{"compound": "(100)-oriented tetragonal Tl2CdGeTe4 surface", "space_group": "#121", "system": "2 Te termination above Tl2CdGe", "method": "r²SCAN+rVV10", "outward displacement of the outermost Te atoms relative to the slab centre [Å]": 0.01}
{"compound": "I4/mmm Bi2O2Te(103) on P-4m2 InGaP2(100) [zincblende (110)]", "method": "r²SCAN+rVV10", "work of separation per unit area [J/m2]": 0.71, "smallest cross-interface atomic separation [Å]": 1.94, "dipole-induced potential shift at the interface [eV]": -0.69}